DFT results

Within r2SCAN+rVV10, Ba2Mn4As2Te3 (I4/mmm) is found to have a density of 5.64 g/cm³ and a cohesive energy (E_coh) of 3.91 eV per atom. InBr (#63) was studied in vdW-DF-cx, where its density equals 5.26 g/cm³ and its energy relative to the most stable decomposition products equals -31 meV per atom. Experimentally, InBr (Cmcm) has a density of 4.96 g/cm³ (orthorhombic, 298 K). FeCuO2 (#119) was studied in r2SCAN, where its density equals 4.51 g/cm³ and its cohesive energy (E_coh) equals 4.71 eV per atom. Measurements on FeCuO2 (delafossite, R-3m) find a density of 5.41 g/cm³ (natural mineral). HgBr (#139) was studied in r2SCAN+D4, where its density equals 7.59 g/cm³ and its energy relative to the most stable decomposition products equals -65 meV per atom. Measurements on it find a density of 7.51 g/cm³. LiAlTe2 (I-42d) was studied in r2SCAN, where its density equals 3.98 g/cm³, its energy relative to the most stable decomposition products equals -57 meV per atom and its cohesive energy (E_coh) equals 3.28 eV per atom. Within r2SCAN+rVV10, AlLi2B2 (#166) is found to have a density of 1.68 g/cm³, an energy relative to the most stable decomposition products of 124 meV per atom, a cohesive energy (E_coh) of 4.02 eV per atom and a DOS at the Fermi level of 0.25 per eV per atom. Within r2SCAN, Tl2PdNa (#123) is found to have a density of 9.72 g/cm³, a cohesive energy (E_coh) of 2.54 eV per atom and a DOS at the Fermi level of 0.354 per eV per atom. LuO(OH) (Pmn21) was studied in r2SCAN+rVV10, where its density equals 8.04 g/cm³, its energy relative to the most stable decomposition products equals 34 meV per atom and its cohesive energy (E_coh) equals 6.01 eV per atom. Within r2SCAN, CuSiO2F2 (#63) is found to have a density of 3.73 g/cm³, an energy relative to the most stable decomposition products of 12 meV per atom and a cohesive energy (E_coh) of 5.08 eV per atom. Within r2SCAN, Ag3PO4 (#5) is found to have a density of 6.39 g/cm³ and a cohesive energy (E_coh) of 4.12 eV per atom. As measured, Ag3PO4 (cubic, P-43n) has a density of 6.37 g/cm³ (298 K). Within r2SCAN+U, rhombohedral UCaO4 is found to have a density of 7.43 g/cm³ and an energy relative to the most stable decomposition products of -122 meV per atom. In the lab, it shows a density of 7.45 g/cm³. TaNbSe2Cl2 (Pmn21) was studied in optB86b-vdW, where its density equals 6.68 g/cm³ and its energy relative to the most stable decomposition products equals 26 meV per atom. CaC2-III was studied in r2SCAN, where its density equals 2.20 g/cm³, its energy relative to the most stable decomposition products equals 90 meV per atom and its cohesive energy (E_coh) equals 5.91 eV per atom. In the lab, it shows a density of 2.17 g/cm³ (III, X-ray density). Mo3LuB8 (#191) was studied in r2SCAN, where its density equals 8.31 g/cm³, its energy relative to the most stable decomposition products equals 102 meV per atom, its cohesive energy (E_coh) equals 6.36 eV per atom and its DOS at the Fermi level equals 0.36 per eV per atom. Within r2SCAN, U3MnSb5 (P63/mcm) is found to have a density of 9.90 g/cm³, an energy relative to the most stable decomposition products of -37 meV per atom, a cohesive energy (E_coh) of 4.19 eV per atom and a DOS at the Fermi level of 0.53 per eV per atom. Within r2SCAN+rVV10, ordered Mg0.4Cd0.6S (#119) is found to have a density of 3.79 g/cm³, an energy relative to the most stable decomposition products of 25 meV per atom and a cohesive energy (E_coh) of 3.42 eV per atom. Sr2Ge2F (#12) was studied in r2SCAN, where its density equals 4.60 g/cm³, its cohesive energy (E_coh) equals 4.15 eV per atom and its DOS at the Fermi level equals 0.151 per eV per atom. Within r2SCAN+rVV10, GaZnSc (#186) is found to have a density of 5.80 g/cm³, an energy relative to the most stable decomposition products of -52 meV per atom, a cohesive energy (E_coh) of 3.60 eV per atom and a DOS at the Fermi level of 0.15 per eV per atom. ordered GeTe0.8S0.2 (#160) was studied in r2SCAN+D4, where its density equals 5.68 g/cm³. InThLa2 (#123) was studied in r2SCAN+rVV10, where its density equals 8.35 g/cm³, its energy relative to the most stable decomposition products equals 77 meV per atom, its cohesive energy (E_coh) equals 4.66 eV per atom and its DOS at the Fermi level equals 1.34 per eV per atom. Pt3Mg2O8 (#166) was studied in r2SCAN, where its density equals 8.23 g/cm³ and its cohesive energy (E_coh) equals 4.54 eV per atom. Within r2SCAN, Zn2Mo (#63) is found to have a density of 8.62 g/cm³, an energy relative to the most stable decomposition products of 199 meV per atom, a cohesive energy (E_coh) of 2.71 eV per atom and a DOS at the Fermi level of 0.30 per eV per atom. IrMgTh (#189) was studied in r2SCAN, where its density equals 11.37 g/cm³, its cohesive energy (E_coh) equals 5.67 eV per atom and its DOS at the Fermi level equals 0.802 per eV per atom. Within r2SCAN, Pd2Ba2Si (#43) is found to have a density of 6.61 g/cm³, a cohesive energy (E_coh) of 4.07 eV per atom and a DOS at the Fermi level of 0.103 per eV per atom.